CoFe₅MnGe (space group P2/m), ε_biax = +2% in the (100) plane by GGA-PBEsol → near-EF spin polarization 1.53 %, maximum site-projected spin moment 2.432 μ_B, energy relative to the unstrained structure 11.66 meV atom⁻¹, mean in-plane stress σ∥ (positive = tensile) 8.035 GPa
VF₃ (space group Pm3̄m) by LDA+U → near-EF spin polarization 100 %, maximum site-projected spin moment 1.894 μ_B